Calculated properties

MgPo2 in Pa-3 was studied in r²SCAN+rVV10, where its formation energy from the elements equals -0.49 eV per atom. the TiTaRe2 (10-11) surface in R-3m was studied in r2SCAN meta-GGA, where its γ_surf equals 3.55 J/m2. amorphous Sb15Te65S20 was studied in r²SCAN+rVV10 (remark: a learned potential made the glass; its conductivities tend to be high), where its Cahill-Watson-Pohl minimum thermal conductivity at T = 300 K equals 0.24 W/m·K, its Cahill minimum lattice thermal conductivity κ_min at high temperature equals 0.24 W/m·K, its compressional wave velocity equals 2.20 km s⁻¹ and its shear wave speed equals 1.17 km s⁻¹. Within DFT (PBEsol), neutral antisite Cu on the Pd sublattice (site 3 of 5) in TaPd14Cu in P4/mmm (supercell of 32 atoms) is found to have a density of electronic states g(E) within roughly 0.4 eV on either side of the Fermi level of 1.007 states/eV per atom. Within r²SCAN+U, CuCd2NpO6 in C2/m is found to have a magnetization M of 0.00 Bohr magnetons per atom. TiNb3C2P2 in P3m1 was studied in DFT (PBEsol), where its min. optical phonon freq. at Γ (imag. as negative) equals 134.4 1/cm. Within r2SCAN meta-GGA, Mn2FeAl in P4mm is found to have a d ln μ/d ln V of the magnetic moment μ of 0.85 and a hydrostatic bulk modulus of 99.8 GPa. A H interstitial in Ga2TeSe2 in I4_1md (Δμ at the growth limit of lowest defect ΔH_f) was studied in r²SCAN+rVV10 with HSE06 band edges, where its E_form at the VBM (q = +1) equals 0.49 eV and its E_form at the VBM (q = -1) equals 3.47 eV. Within r2SCAN meta-GGA, Zr2TiIr3 in Immm is found to have a C44 of 106 GPa, a C55 of 53.7 GPa and a C66 of 108 GPa. the YSc3(BO3)4 (11-23) surface in R32 (outermost layer O, subsurface a half layer of B, Y, O (out of 3 O), O, O, a half layer of Sc, B, O, 2 O, a half layer of O and Sc, from the bulk band edges) was studied in HSE06 hybrid DFT, where its E_vac − E_VBM equals 8.00 eV. LiScTl2 in P4/mmm was studied in r2SCAN meta-GGA, where its Sc NQCC (absolute value) equals 8.80 MHz, its highest Sc NQR frequency equals 1.89 MHz, its V_zz at the Tl nucleus equals 24.7 ×10²¹ V/m² and its asymmetry parameter of the electric field gradient at Tl equals 0.41. zinc disulfide (ZnS2) in Pa-3 was studied in PBE+D3, where its a-axis length equals 5.911 Å. When ZnS2 (Pa-3) is measured, a = 5.954 Å (pyrite, synthesized under high pressure). a ZrS2(0001)/SrIn2O4(100) junction was studied in r²SCAN+rVV10 with HSE06 band edges, where its VBO (ZrS2 relative to SrIn2O4) equals 0.76 eV and its CBO (ZrS2 relative to SrIn2O4) equals -1.06 eV. Al5O7(OH) in P6_3mc was studied in r2SCAN meta-GGA, where its convex hull distance ΔE_hull equals 6 meV per atom, its atomization energy per atom equals 6.14 eV per atom and its density ρ equals 3.71 g/cm3. When it is measured, the density is 3720 kg/m³ (tohdite, 298 K). The (103) surface plane of IST (In3SbTe2) in Immm was studied in r²SCAN+rVV10, where its WF equals 4.33 eV. Within r²SCAN+rVV10, C7H6NNaO3S2 in P2_12_12_1 is found to have a theoretical band gap E_g of 2.65 eV. MnSi on top of Si(100) was studied in r²SCAN with HSE06 band edges, where its Schottky barrier to the conduction band equals 0.571 eV and its Schottky barrier to the valence band equals 0.548 eV. Experimentally, MnSi on Si has a Schottky barrier for electrons of 0.76 eV (n-type Si). Pb3Zr2TiO9 in P3m1 was studied in r2SCAN meta-GGA, where its largest energy harvesting figure of merit e_31,f²/ε equals 97.3 GPa. Holes in the valence band of Ce(AsO4)F in Pnma was studied in HSE06 with spin–orbit coupling, where its Seebeck coefficient (1e+18 cm⁻³ doping, 300 K) equals 620 uV/K, its Seebeck coefficient (1e+19 cm⁻³ doping, 300 K) equals 423 uV/K, its Seebeck coefficient (1e+20 cm⁻³ doping, 300 K) equals 231 uV/K and its Seebeck coefficient (1e+21 cm⁻³ doping, 300 K) equals 79 uV/K. Within r²SCAN+rVV10, LaYHfSe5 in P21/m is found to have a density ρ of 6.34 g/cm3, an energy relative to competing phases of 95 meV per atom and an atomization energy per atom of 5.52 eV per atom. The O vacancy in SrBiO3 in C2/c (Wyckoff position 8f (0.18, 0.03, 0.37), chemical potentials set by the host's decomposition products) was studied in r²SCAN with HSE06 band edges (remark: further charges may be stable), where its E_form (E_F at midgap) equals 1.26 eV. Rb3CuNi2F9 in C2/m was studied in HSE06 hybrid DFT, where its theoretical lowest direct bandgap equals 4.36 eV. Pd3P in Pnma was studied in r2SCAN meta-GGA, where its reflectance at a wavelength of 450 nm equals 45 %, its reflectance at a wavelength of 550 nm equals 52 %, its reflectance at a wavelength of 633 nm equals 57 % and its reflectance at a wavelength of 650 nm equals 57 %. strontium telluride (SrTe) in P6_3/mmc was studied in PET-MAD-S 1.6 (machine-learned potential) (remark: without LO-TO splitting), where its highest optical phonon frequency at Γ equals 167 1/cm. Mg6Rh in Cmcm was studied in r2SCAN meta-GGA, where its ε″ (interband, 3 eV) equals 8.5 and its ε″ (interband, 5 eV) equals 2.3. Within r2SCAN meta-GGA, Ba2MoN3 in Cmce is found to have a mean ε2 over 800–2500 nm (interband only, no Drude term) of 8.3. Zr2PtZn16 in R3m was studied in r2SCAN meta-GGA, where its lightness (L*) equals 76, its a* value equals 3, its b* (CIELAB color) equals 1 and its colour coordinate C* (CIELAB) equals 3. HfGa2 on top of β-Ga2O3(100) was studied in r²SCAN with HSE06 band edges (remark: this method failed its lab check), where its Schottky barrier to the conduction band equals -0.01 eV and its Schottky barrier to the valence band equals 4.20 eV. SnTe2 in Pa-3 was studied in PET-OMat-S (machine-learned potential), where its bulk modulus B_0 equals 30 GPa. Ba3TaAs3O in Pnma was studied in r²SCAN+rVV10, where its bulk modulus B_0 equals 42 GPa. Pb2PuO5 in C2/m was studied in r2SCAN meta-GGA, where its m_e*[010] equals 3.0 m_e, its electron eff. mass (14° off the (100) normal) equals 14 m_e and its m_e* (14° from [001]) equals 17 m_e. Within HSE06 hybrid DFT, K2GeSe3 in P-1 is found to have a theoretical band gap E_g of 2.67 eV.